First-principles data

Formula; Space group; Functional; Result
Bi1 In1 S3; P2_1/m; PET-OMat-S (machine-learned potential); "cell volume (10 atoms) 265.3 Å³; volume per atom 26.53 Å³"
Cr1 Li4 O6 Pt1; C2; DFT-r2SCAN; "cell volume V 209.5 Å³; number of atoms in the cell 24"
K1 Nb3 O9 Rb2; P3m1; N12; conventional cell volume (15 atoms) 198.5 Å³
magnesium titanate; R32; PBEsol+U; "unit cell volume (hexagonal axes, Z = 6) 327.7 Å³; volume per atom 10.92 Å³"
ordered Pb2BiI0.25Br0.75; R-3m; PET-MAD-S 1.6 (machine-learned potential); "cell volume (hexagonal axes) 1748 Å³; number of atoms in the cell 48; volume per atom 36.42 Å³"
K1 Rb2 Te4 Tl1; P-6m2; r2SCAN+rVV10; "conventional cell volume (Z = 1) 343.4 Å³; volume per atom 42.92 Å³"
As1 Ba1 O6 Sb1; P312; OFR2; "volume of the unit cell 131.9 Å³; number of atoms in the cell 9"
hexagonal close-packed nickel; -; HISS; "unit-cell volume 24.28 Å³; number of atoms in the cell 2"
Ga1 O6 Y3; Cmc2_1; DFT-r2SCAN; unit cell volume (40 atoms) 531.2 Å³
Ca1 Si1 Sr1; P4_2/mmc; PET-OMat-S (machine-learned potential); unit cell volume (Z = 2) 203.2 Å³
Ba2Al3GaO8; P3; SG4; "volume of the unit cell 210.1 Å³; number of formula units Z 1"
Nb1 Pd1; P4/mmm; PET-MAD-S 1.6 (machine-learned potential); "unit cell volume 32.24 Å³; number of atoms in the cell 2"
Ca1 Co2; Fd-3m; DFT-r2SCAN; unit cell volume (Z = 8) 375.6 Å³
Ir6 Ti5 V1; Immm; DFT-PBEsol; "unit cell volume 345.6 Å³; number of formula units Z 2"
LiBa2CuO4; P4/mmm; N12; volume of the conventional unit cell (Z = 1) 119.3 Å³
Zr2SnPtS8; C2/m; DFT-PBE; "cell volume 558.1 Å³; number of atoms in the cell 24"
Cd3 Hg3 S4 Se2; Cm; Stillinger-Weber (force field); "volume of the unit cell 622.0 Å³; number of atoms in the cell 24"
Cd1 Pb6 Se8 Sn1; P2/m; SevenNet-0 (machine-learned potential); "unit cell volume 462.6 Å³; number of formula units Z 1; volume per atom 28.91 Å³"
Br5 Cl1 Cs2 Pb1 Sn1; Amm2; DFT-PBEsol; "unit cell volume 772.0 Å³; number of atoms in the cell 20"
Hg2 Mg3 Se5; I-4m2; r2SCAN+rVV10; "unit cell volume 543.8 Å³; number of formula units Z 2; volume per atom 27.19 Å³"
cubic zinc telluride; -; LAK; "volume of the unit cell 241.0 Å³; number of atoms in the cell 8; volume per atom 30.12 Å³"
Nb2 O5 Sr1; P2/m; DFT-r2SCAN; cell volume V (Z = 8) 846.1 Å³
Cu1 Lu2 O14 S2 Te2; P-1; DFT-r2SCAN; unit cell volume (Z = 1) 295.1 Å³
Ag1 Bi2 Na1 P4 Se12; P1; PET-OMat-S (machine-learned potential); "unit-cell volume 564.0 Å³; number of formula units Z 1"